Computed values

compound & symmetry & method & result \\
\hline
ordered Si₀.₅Ge₀.₅ & #156 & SevenNet-l3i5 (machine-learned potential) & unit cell volume 131.8 Å³; number of atoms in the cell 6; volume per atom 21.96 Å³ \\
V₆MoW₃ & #38 & PBEsol & cell volume V 278.1 Å³; number of formula units Z 2 \\